[r2SCAN+DMFT at 600 K with a fixed double counting] hexagonal Co3ScB2 in P6/mmm, no. 191, double counting: fixed, kelvin: 600: share of the density of states projected onto magnetic ions at the poorer gap edge in dynamical mean-field theory (0 if there is no gap or a wide band sets it) = 0.00 %
[r2SCAN meta-GGA] trigonal Mo2MgBaO8 in P-3m1, no. 164: d_NN(Mo–O) = 1.75 Å, d_NN(Mg–O) = 2.06 Å, d_NN(Ba–O) = 2.79 Å
[r2SCAN meta-GGA] rhombohedral TlIO3 in R3m, no. 160: electron effective mass in the ab plane = 0.52 m_e, electron m* (∥ c) = 0.57 m_e
[r2SCAN meta-GGA] tetragonal AlMg2Sc3 in P4/mmm, no. 123: principal EFG component V_zz at the Mg site = 0.31 ×10²¹ V/m², quadrupole asymmetry parameter for magnesium = 0.00, Mg quadrupolar coupling magnitude = 1.51 MHz, highest nuclear quadrupole resonance frequency of magnesium = 0.454 MHz, principal EFG component V_zz at the Al site = -1.03 ×10²¹ V/m², quadrupole asymmetry parameter for aluminum = 0.00
[HSE06 hybrid DFT] cubic In2MgCa in Fm-3m, no. 225: volume = 25.6 Å³/atom
[PET-OMAD-S (machine-learned potential)] trigonal ZnPb2MgTe4 in P3m1, no. 156 (remark: without LO-TO splitting): top zone-centre optical mode = 253 1/cm
[r2SCAN meta-GGA] rhombohedral Ca2MgB2O6 in R-3m, no. 166: Mg quadrupolar coupling magnitude = 3.37 MHz, highest nuclear quadrupole resonance frequency of magnesium = 1.01 MHz, principal EFG component V_zz at the B site = 2.84 ×10²¹ V/m², quadrupole asymmetry parameter for boron = 0.00, B quadrupolar coupling magnitude = 2.78 MHz, highest nuclear quadrupole resonance frequency of boron = 1.39 MHz
[r2SCAN+U+rVV10] rhombohedral VCs3Br6 in R-3c, no. 167: bulk modulus K = 11 GPa
[DFT (PBEsol)] Pb4GaTaO8 in Cmmm, at 6 GPa: directionally averaged hole effective mass (harmonic mean) = 0.412 m_e
[HSE06 hybrid DFT] Cd2SeTe in I-42d, (110) surface, 8.9 Å film: surface ionization potential = 6.02 eV
[r2SCAN+rVV10] Nb(110) coating on Si2N2O(110) (sinoite structure): interfacial spacing d = 1.78 Å
[r2SCAN+SOC] RbK2CrO4 in Fmm2: local orbital moment on Cr for spin quantisation along the c axis = -0.003 μB, orbital magnetic moment of chromium with spins along the a axis = -0.018 μB